Compound	Symmetry	Functional	Result
dolomite-type SrSnB$_2$O$_6$	No. 148	r2SCAN+rVV10	pressure coefficient of the mean refractive index 1.29 10⁻³ per GPa; maximum stress-optic coefficient 5 per TPa; maximum acousto-optic figure of merit M$_2$ for longitudinal waves 0.41 10⁻¹⁵ s³/kg; maximum n⁷p²/(ρv) for Brillouin scattering 23.4 10⁻⁹ m² s/kg
AuCs$_2$F	No. 47	r2SCAN	pressure coefficient of the mean refractive index 50.09 10⁻³ per GPa; maximum stress-optic coefficient 36.46 per TPa; maximum acousto-optic figure of merit M$_2$ for longitudinal waves 125.27 10⁻¹⁵ s³/kg; maximum n⁷p²/(ρv) for Brillouin scattering 433.4 10⁻⁹ m² s/kg
TlBaI3	Pnma	r2SCAN+rVV10	pressure coefficient of the mean refractive index 62.03 10⁻³ per GPa; maximum stress-optic coefficient 37.2 per TPa; maximum acousto-optic figure of merit M$_2$ for longitudinal waves 152.4 10⁻¹⁵ s³/kg; maximum n⁷p²/(ρv) for Brillouin scattering 1309 10⁻⁹ m² s/kg
Au$_2$BaO$_4$	No. 88	r2SCAN+rVV10	pressure coefficient of the mean refractive index 1.91 10⁻³ per GPa; maximum stress-optic coefficient 31.8 per TPa; maximum acousto-optic figure of merit M$_2$ for longitudinal waves 14.17 10⁻¹⁵ s³/kg; maximum n⁷p²/(ρv) for Brillouin scattering 102.3 10⁻⁹ m² s/kg
AlBeBaI$_7$	No. 1	r2SCAN+rVV10	pressure coefficient of the mean refractive index 84.64 10⁻³ per GPa; maximum acousto-optic figure of merit M$_2$ for longitudinal waves 215.3 10⁻¹⁵ s³/kg; maximum n⁷p²/(ρv) for Brillouin scattering 1166.8 10⁻⁹ m² s/kg
SrHBr	P4/nmm	r2SCAN+rVV10	pressure coefficient of the mean refractive index 13.32 10⁻³ per GPa; maximum stress-optic coefficient 3.05 per TPa; maximum acousto-optic figure of merit M$_2$ for longitudinal waves 9.98 10⁻¹⁵ s³/kg; maximum n⁷p²/(ρv) for Brillouin scattering 156 10⁻⁹ m² s/kg
perovskite NaSbO3	Pnma	r2SCAN	pressure coefficient of the mean refractive index -6.95 10⁻³ per GPa; maximum stress-optic coefficient 4 per TPa; maximum acousto-optic figure of merit M$_2$ for longitudinal waves 4.92 10⁻¹⁵ s³/kg; maximum n⁷p²/(ρv) for Brillouin scattering 182.3 10⁻⁹ m² s/kg
Ti$_2$BiNaO$_6$	No. 146	r2SCAN+rVV10	pressure coefficient of the mean refractive index 8.44 10⁻³ per GPa; maximum stress-optic coefficient 47.9 per TPa; maximum acousto-optic figure of merit M$_2$ for longitudinal waves 19.61 10⁻¹⁵ s³/kg; maximum n⁷p²/(ρv) for Brillouin scattering 876 10⁻⁹ m² s/kg
CaPbTi2O6	Pmc21	r2SCAN+rVV10	pressure coefficient of the mean refractive index 9.57 10⁻³ per GPa; maximum stress-optic coefficient 23.3 per TPa; maximum acousto-optic figure of merit M$_2$ for longitudinal waves 25.14 10⁻¹⁵ s³/kg; maximum n⁷p²/(ρv) for Brillouin scattering 1045.6 10⁻⁹ m² s/kg
delafossite LuAgO$_2$	-	r2SCAN+rVV10	pressure coefficient of the mean refractive index 4.83 10⁻³ per GPa; maximum stress-optic coefficient 17.2 per TPa; maximum acousto-optic figure of merit M$_2$ for longitudinal waves 4.21 10⁻¹⁵ s³/kg